ordered Mg₀.₇₅Zn₀.₂₅S in Pmn2₁ was studied in r2SCAN, where its net magnetization equals 0.00 μB/atom.

HfNbIr2 in P4/mmm was studied in r2SCAN, where its λ at the reflectance dip equals 710 nm and its dip reflectivity R_dip equals 47 %.

Ba2MoF8 in C2/m was studied in r2SCAN+U, where its net magnetization equals 0.18 μB/atom.

Ti2NiN in Cmcm was studied in r2SCAN, where its formation energy equals -1.15 eV atom⁻¹.

Within r2SCAN, copper iron rhodium sulfide (CuFeRhS₄) in P4₁22 is found to have an effective hole mass parallel to the ab plane of 2.9 mₑ and a hole effective mass along [001] of 2.1 mₑ.

Within DD-RSH-CAM, N on O's site in Na2Ba2UO2S4 in P-1 (remark: further charges may be stable) is found to have a (0/−) thermodynamic transition level above the valence band edge of 0.91 eV and a (0/−) thermodynamic transition level below the conduction band edge of 2.75 eV.

intermetallic Ti₅VIr₄ in Pmma was studied in r2SCAN, where its absolute local spin moment on V including SOC equals 1.49 μ_B.

ordered Rb₀.₂₅K₀.₇₅NO₃ in R32 was studied in r2SCAN shifted to the HSE06 gap, where its refractive index perpendicular to the c axis at 589 nm equals 1.57 and its refractive index at 589 nm for light polarized along c equals 1.33.